Simulation summary

With r2SCAN, we obtain for BiGaO3 in P31 a volume of the unit cell of 189.0 Å³ and a number of atoms in the cell of 15. With r2SCAN, we obtain for CrCo5 in Cmmm (remark: doubtful) a volume of the unit cell of 133.7 Å³ and a number of formula units Z of 2. Calculations on LiAgAl2S4 in I-4 with HSEsol yield a volume of the unit cell of 320.7 Å³, a number of formula units Z of 2 and a volume per atom of 20.05 Å³. With rev-vdW-DF2, we obtain for zirconium(IV) sulfide in Fm-3m a volume of the unit cell of 242.5 Å³, a number of formula units Z of 4 and a volume per atom of 20.21 Å³. Calculations on Zn2Sb2O7 in C2/c with SevenNet-0 (machine-learned potential) yield a volume of the unit cell of 657.5 Å³, a number of atoms in the cell of 44 and a volume per atom of 14.94 Å³. With SevenNet-l3i5 (machine-learned potential), we obtain for HfAu2 in I4/mmm a volume of the unit cell of 112.9 Å³ and a number of formula units Z of 2. With r2SCAN+rVV10, we obtain for Ru2GeSi in P21 a volume of the unit cell of 108.4 Å³ and a number of formula units Z of 2. With r2SCAN+U, we obtain for MgCrSF5 in P1 a volume of the unit cell (16 atoms) of 289.6 Å³ and a volume per atom of 18.10 Å³. With PBEsol, we obtain for KLaSn2O6 in P4/mmm a volume of the unit cell of 134.2 Å³, a number of atoms in the cell of 10 and a volume per atom of 13.42 Å³. Calculations on BaSrHf2S6 in P-6m2 with PBE yield a volume of the unit cell of 250.7 Å³ and a number of formula units Z of 1. Calculations on Ag2HgGeSe4 in I-42m with r2SCAN+rVV10 yield a volume of the unit cell (16 atoms) of 417.9 Å³. With MACE-MPA-0 (machine-learned potential), we obtain for CdHgSn2Se2 in Pm a volume of the unit cell of 178.4 Å³, a number of atoms in the cell of 6 and a volume per atom of 29.74 Å³. Calculations on Sc3CrO6 in R-3 with AM05 yield a volume of the unit cell (hexagonal axes) of 671.4 Å³ and a number of atoms in the cell of 60. Calculations on SrB2C4 in Cmcm with r2SCAN yield a volume of the unit cell (28 atoms) of 345.2 Å³. Calculations on Ca2Ta3O8 in C2/m with r2SCAN yield a volume of the unit cell (Z = 2) of 346.6 Å³. With PBE, we obtain for Zn3HgTe4 in P-43m a volume of the unit cell of 249.8 Å³ and a number of formula units Z of 1.